{"formula": "HgCr2O4", "sg": "I41/amd", "case": "-1% biaxial strain in the (100) plane", "experiment": "unstrained HgCr2O4 (cubic F, Fd-3m): density = 7540 kg/m³", "xc": "DFT (r2SCAN)", "c [Å]": 8.536, "theoretical density [g/cm3]": 7.554, "average nearest-neighbor distance ⟨dNN⟩ [Å]": 2.024, "shortest center-to-vertex distance in the Hg coordination polyhedron [Å]": 2.181, "maximum first-shell bond length around mercury [Å]": 2.187, "strain perpendicular to the (100) plane [%]": 1.081}
{"formula": "rhombohedral ordered Ga₀.₈Al₀.₂As₀.₆Sb₀.₄", "sg": "R3m, #160", "case": "(101̄0) biaxial strain, ε = -1.2%", "xc": "DFT (r2SCAN)", "c [Å]": 50.09, "theoretical density [g/cm3]": 5.196, "average nearest-neighbor distance ⟨dNN⟩ [Å]": 2.485, "shortest center-to-vertex distance in the Sb coordination polyhedron [Å]": 2.569, "maximum first-shell bond length around antimony [Å]": 2.627, "strain perpendicular to the (101̄0) plane [%]": 0.711}
{"formula": "tetragonal WHf₄N₄", "sg": "I4/m, #87", "case": "(100) biaxial strain, ε = +2.4%", "xc": "DFT (r2SCAN)", "c [Å]": 4.618, "theoretical density [g/cm3]": 13.98, "average nearest-neighbor distance ⟨dNN⟩ [Å]": 2.189, "shortest center-to-vertex distance in the W coordination polyhedron [Å]": 2.212, "maximum first-shell bond length around tungsten [Å]": 2.288, "strain perpendicular to the (100) plane [%]": -1.459}
{"formula": "C14 Co₂Ta", "sg": "P6₃/mmc, #194", "case": "(101̄0) biaxial strain, ε = +1.2%", "experiment": "unstrained Co2Ta (C14, P63/mmc): a = 4.838, c = 7.835 Å; unstrained Co2Ta (α, MgZn2 type, P63/mmc): density = 12.73 g/cm³ (X-ray density, X-ray diffraction)", "xc": "DFT (r2SCAN)", "c [Å]": 7.799, "theoretical density [g/cm3]": 13.20, "average nearest-neighbor distance ⟨dNN⟩ [Å]": 2.479, "shortest center-to-vertex distance in the Co coordination polyhedron [Å]": 2.338, "maximum first-shell bond length around cobalt [Å]": 2.387, "strain perpendicular to the (101̄0) plane [%]": -0.901}
{"formula": "tetragonal Ga₄Ta₄Sc₃Hf", "sg": "I4mm, #107", "case": "-3% uniaxial strain parallel to [100]", "xc": "DFT (r2SCAN)", "c [Å]": 15.02, "theoretical density [g/cm3]": 9.702, "average nearest-neighbor distance ⟨dNN⟩ [Å]": 2.731, "shortest center-to-vertex distance in the Sc coordination polyhedron [Å]": 2.753, "maximum first-shell bond length around scandium [Å]": 2.900, "average Poisson strain [%]": 0.461}
{"formula": "orthorhombic MoTiW₂Si₄", "sg": "Pmm2, #25", "case": "indium substitutional on silicon (In_Si) (next to 4 Mo, 6 Si and 2 W), 1 in every 16 substituted", "xc": "DFT (r2SCAN)", "remark": "doubtful", "c [Å]": 10.07}
{"formula": "tetragonal Ba₂SeH₂", "sg": "I4/mmm, #139", "case": "(100) biaxial strain, ε = +0.5%", "xc": "hybrid DFT (HSE06)", "c [Å]": 13.91, "theoretical density [g/cm3]": 4.831, "average nearest-neighbor distance ⟨dNN⟩ [Å]": 2.812, "shortest center-to-vertex distance in the Ba coordination polyhedron [Å]": 2.639, "maximum first-shell bond length around barium [Å]": 2.644, "strain perpendicular to the (100) plane [%]": -0.189}
{"formula": "rhombohedral Ga", "sg": "R3̄m, #166", "case": "external pressure of 2 GPa", "xc": "DFT (r2SCAN)", "remark": "doubtful: two programs disagree under PBEsol", "c [Å]": 18.19}
{"formula": "trigonal Cd₃SeTe₂", "sg": "P3̄m1, #164", "xc": "r2SCAN+rVV10", "remark": "doubtful: two programs disagree under rev-vdW-DF2", "c [Å]": 10.33}
{"formula": "ZnSiO₃ ilmenite", "case": "(101̄0) biaxial strain, ε = +1%", "experiment": "unstrained ZnSiO3 (ilmenite, R-3): a = 4.746, c = 13.757 Å, density = 5.253 g/cm³ (X-ray density, powder X-ray diffraction)", "xc": "hybrid DFT (HSE06)", "c [Å]": 13.97, "theoretical density [g/cm3]": 5.148, "average nearest-neighbor distance ⟨dNN⟩ [Å]": 1.814, "shortest center-to-vertex distance in the Zn coordination polyhedron [Å]": 1.977, "maximum first-shell bond length around zinc [Å]": 1.996, "strain perpendicular to the (101̄0) plane [%]": -0.638}